Within HSE06, Ga₂InAuLa [Imm2] is found to have a unit-cell volume (Z = 2) of 222.1 Å³ and a volume per atom of 22.21 Å³.
PbS [Amm2] was studied in r2SCAN+rVV10, where its unit-cell volume (12 atoms) equals 343.5 Å³ and its volume per atom equals 28.62 Å³.
In3GaNAs3 [R3m] was studied in GFN1-xTB (tight binding), where its unit-cell volume (hexagonal axes) equals 572.3 Å³ and its number of atoms in the cell equals 24.
Within r2SCAN, wurtzite HgS [P63mc] is found to have a unit-cell volume (4 atoms) of 104.8 Å³ and a volume per atom of 26.19 Å³.
LiBr (lithium bromide) [P6₃/mmc] was studied in PET-OMAD-S+D3(BJ) (machine-learned potential), where its unit-cell volume (4 atoms) equals 74.40 Å³.
Within PBE, diamond cubic Si [Fd-3m] is found to have a unit-cell volume (8 atoms) of 164.2 Å³ and a volume per atom of 20.52 Å³.
FeTi [Pm3̄m] was studied in r2SCAN, where its unit-cell volume equals 25.35 Å³, its number of formula units Z equals 1 and its volume per atom equals 12.68 Å³.
NiCoAcBaC₄ [P4₁] was studied in r2SCAN+rVV10, where its unit-cell volume (32 atoms) equals 475.2 Å³ and its volume per atom equals 14.85 Å³.
PbSb2O6-type CaSb2O6 [P-31m] was studied in PBEsol, where its unit-cell volume equals 120.9 Å³ and its number of formula units Z equals 1.
Within HSEsol, ZnSr₂O₂Br₂ [P3̄m1] is found to have a unit-cell volume of 182.3 Å³, a number of atoms in the cell of 7 and a volume per atom of 26.04 Å³.
Cu₄AgPt₃ [Pmm2] was studied in HSE06, where its unit-cell volume (Z = 1) equals 111.9 Å³.
MgYb₃ [Pm3̄m] was studied in r2SCAN+rVV10, where its unit-cell volume equals 123.7 Å³ and its number of formula units Z equals 1.
Cu₂ZnGeSe₄ (copper zinc germanium selenide) [Fmm2] was studied in AM05, where its unit-cell volume (32 atoms) equals 692.8 Å³.
Within r2SCAN, AgPt₄Sr₂Sb₃ [P4̄m2] is found to have a unit-cell volume of 227.6 Å³ and a number of atoms in the cell of 10.
Y3As2 [R-3m] was studied in MACE-MPA-0 (machine-learned potential), where its unit-cell volume (hexagonal axes, 15 atoms) equals 419.0 Å³.
Li2BaGeSe4 [I-42m] was studied in HSE06, where its unit-cell volume (16 atoms) equals 412.8 Å³ and its volume per atom equals 25.80 Å³.
Within r2SCAN, Ba2Ir7O18 [P-1] is found to have a unit-cell volume (Z = 1) of 327.8 Å³.
Within r2SCAN, InGaO₃ [P2/m] is found to have a unit-cell volume of 167.6 Å³ and a number of atoms in the cell of 10.
ZrSiC₂ [P6₃mc] was studied in PBE, where its unit-cell volume (Z = 2) equals 107.4 Å³.
Within r2SCAN+D3(BJ), Sn₂NbHfS₄Se₄ [P1̄] is found to have a unit-cell volume of 288.1 Å³ and a number of atoms in the cell of 12.
NpAs₂ (neptunium diarsenide) [P4/nmm] was studied in r2SCAN, where its unit-cell volume (6 atoms) equals 131.9 Å³ and its volume per atom equals 21.98 Å³.
Ag₇Ni [Fm3̄m] was studied in HISS, where its unit-cell volume (32 atoms) equals 537.3 Å³.
AlGa₂Sb₃ [P3m1] was studied in PBEsol, where its unit-cell volume (Z = 1) equals 173.0 Å³.
PbGePBr [Pmn2₁] was studied in rev-vdW-DF2, where its unit-cell volume (Z = 2) equals 204.8 Å³.
Ti₂CSb [R3̄m] was studied in PBEsol, where its unit-cell volume (hexagonal axes, 12 atoms) equals 177.6 Å³.
Within r2SCAN+rVV10, NbCuSe₂ [P6₃mc] is found to have a unit-cell volume of 149.1 Å³ and a number of formula units Z of 2.
Within HISS, CoNiO₂ [R3̄m] is found to have a unit-cell volume (hexagonal axes) of 112.3 Å³, a number of formula units Z of 3 and a volume per atom of 9.357 Å³.
Within r2SCAN, RhTa [Pmma] is found to have a unit-cell volume of 187.6 Å³, a number of formula units Z of 6 and a volume per atom of 15.63 Å³.
Ag₃Mg₅ [I4/mmm] was studied in r2SCAN, where its unit-cell volume (Z = 2) equals 301.6 Å³.
LiMnO₂ (lithium manganese(III) oxide) [Fddd] was studied in SevenNet-0 (machine-learned potential), where its unit-cell volume (64 atoms) equals 620.3 Å³.
Within PET-OMAD-S (machine-learned potential), chalcopyrite copper gallium sulfide [I4̄2d] is found to have a unit-cell volume (Z = 4) of 292.3 Å³.
Within LAK, Ca2SnZrO6 [Fm-3m] is found to have a unit-cell volume (40 atoms) of 546.2 Å³ and a volume per atom of 13.65 Å³.